When Zn2AsH (No. 123) is calculated with DFT (PBE), the unit cell volume (4 atoms) is 59.34 Å³.
When HfAu4Hg (C2/m) is calculated with MACE-MPA-0 (machine-learned potential) (remark: doubtful: it relaxed to a cell whose proportions differ from the given one's by over 8%), the unit cell volume is 233.7 Å³ and the number of formula units Z is 2.
We ran SCAN+rVV10 on SnSiP2 (No. 122) and found that its unit cell volume is 343.6 Å³, its number of formula units Z is 4 and its volume per atom is 21.47 Å³.
When UMoO5 (No. 54) is calculated with r²SCAN+U, the unit cell volume (Z = 4) is 391.7 Å³.
When Fe3Ir4Ga (No. 123) is calculated with r2SCAN meta-GGA, the unit cell volume (8 atoms) is 109.0 Å³.
We ran HSE06 hybrid DFT on ZrNb2C2 (No. 71) and found that its unit cell volume is 139.4 Å³ and its number of atoms in the cell is 10.
When Ni5Al3 (Cmmm) is calculated with r2SCAN meta-GGA, the unit cell volume (Z = 2) is 181.4 Å³.
We ran r2SCAN meta-GGA on Rh2O3 (No. 167) and found that its unit cell volume (hexagonal axes) is 317.4 Å³ and its number of formula units Z is 6.
When LiH2AsO4 (No. 40) is calculated with r²SCAN+rVV10, the unit cell volume (Z = 4) is 309.1 Å³.
We ran MACE-MPA-0 (machine-learned potential) on CdHg6Se2Te5 (No. 160) and found that its unit cell volume (hexagonal axes) is 1484 Å³ and its number of formula units Z is 3.
When Nb5Fe3 (No. 123) is calculated with r2SCAN meta-GGA, the unit cell volume is 124.9 Å³ and the number of atoms in the cell is 8.
We ran DFT-LDA on KIrSe2 (No. 166) and found that its unit cell volume (hexagonal axes, 12 atoms) is 260.7 Å³.
When AgZrRuRh (No. 216) is calculated with r2SCAN meta-GGA, the unit cell volume is 260.0 Å³ and the number of atoms in the cell is 16.
We ran PBE0 on MgBeSn2As4 (No. 82) and found that its unit cell volume is 393.8 Å³ and its number of atoms in the cell is 16.
When RbCuC2 (No. 123) is calculated with r2SCAN meta-GGA, the unit cell volume is 99.44 Å³ and the number of formula units Z is 1.
We ran r2SCAN meta-GGA on SrLaO4 (No. 12) and found that its unit cell volume (Z = 4) is 386.3 Å³ and its volume per atom is 16.10 Å³.
When Tl2SCl6 (No. 225) is calculated with r2SCAN meta-GGA, the unit cell volume (36 atoms) is 941.2 Å³.
When Cu2P (No. 225) is calculated with optB88-vdW, the unit cell volume (12 atoms) is 169.9 Å³ and the volume per atom is 14.16 Å³.
We ran r2SCAN meta-GGA on SrNb2O5 (No. 4) and found that its unit cell volume (32 atoms) is 429.1 Å³.
When KICl (I4/mmm) is calculated with r²SCAN+rVV10, the unit cell volume (12 atoms) is 431.6 Å³ and the volume per atom is 35.97 Å³.
When Cs2TaOI5 (No. 107) is calculated with DFT (PBEsol), the unit cell volume (18 atoms) is 731.4 Å³.
We ran PET-MAD-S 1.6 (machine-learned potential) on base-centered orthorhombic (BCO) TiNi and found that its unit cell volume (8 atoms) is 109.1 Å³.
We ran SevenNet-0 (machine-learned potential) on RbO2Cl (Cmcm) (remark: doubtful: it relaxed to a cell whose proportions differ from the given one's by over 8%) and found that its unit cell volume (Z = 4) is 355.8 Å³ and its volume per atom is 22.24 Å³.
When MoAl5 (P321) is calculated with PET-MAD-S 1.6 (machine-learned potential), the unit cell volume is 904.2 Å³ and the number of atoms in the cell is 60.
When ScZnGaO4 (No. 160) is calculated with MACE-MPA-0 (machine-learned potential), the unit cell volume (hexagonal axes) is 245.9 Å³, the number of formula units Z is 3 and the volume per atom is 11.71 Å³.
We ran PBE0 on AgSc7B24O48 (No. 5) and found that its unit cell volume is 1861 Å³ and its number of formula units Z is 2.
We ran r²SCAN+rVV10 on PdGaF7 (No. 2) and found that its unit cell volume is 209.0 Å³ and its number of formula units Z is 2.
We ran r²SCAN+D3(BJ)-ATM on SrZnSn (No. 187) and found that its unit cell volume is 84.44 Å³, its number of atoms in the cell is 3 and its volume per atom is 28.15 Å³.
We ran DFT (PBEsol) on Hf2InC (No. 160) and found that its unit cell volume (hexagonal axes) is 206.8 Å³ and its number of formula units Z is 3.
We ran r2SCAN meta-GGA on Ti7Ta (No. 187) and found that its unit cell volume (8 atoms) is 139.5 Å³ and its volume per atom is 17.44 Å³.
When Pb2WO5 (No. 12) is calculated with DFT (PBE), the unit cell volume is 601.9 Å³ and the number of formula units Z is 4.
We ran DFT-LDA on V (Im-3m) and found that its unit cell volume is 25.19 Å³ and its number of atoms in the cell is 2.